Within r²SCAN with HSE06 band edges, the point defect Fe_Ni in CuNiSbS3 in P2_12_12_1 (growth conditions giving the lowest defect formation energy) (remark: further charges may be stable) is found to have a defect formation energy E^f for a mid-gap Fermi level of 0.90 eV.